- Cd4SSeTe2 (R3m, no. 160): DFT (PBE) unit cell volume (hexagonal axes) 768.7 Å³, number of formula units Z 3